Simulation summary

r²SCAN+D3(BJ) run on Ta2Te3 (space group C2/m), -0.5% uniaxial strain along [010] finished: D(E) averaged from about 0.2 eV below to about 0.2 eV above EF = 0.355 states/eV per atom, strain energy per atom = 0.355 meV/atom, uniaxial stress (tension positive) = -0.623 GPa